Simulation summary

Crystal  Symmetry  Method  Result
TaScCa2O6  Pmm2, No. 25  SCAN  unit cell volume 131.2 Å³; number of atoms in the cell 10
Ni5Co4FeMn2  Pmm2, No. 25  DFT-PBEsol  unit cell volume 126.6 Å³; number of formula units Z 1; volume per atom 10.55 Å³
C15 Ni2Sc  -  mBEEF  unit cell volume (24 atoms) 320.9 Å³
Hf7Mo  I4/mmm  PET-OMat-S (machine-learned potential)  unit cell volume 340.6 Å³; number of atoms in the cell 16